DFT results

Compound, Symmetry, Functional, Unit cell volume (6 atoms) [Å³], Volume per atom [Å³]
hexagonal Ni2In, P63/mmc, DFT (PBEsol), 80.79, 13.47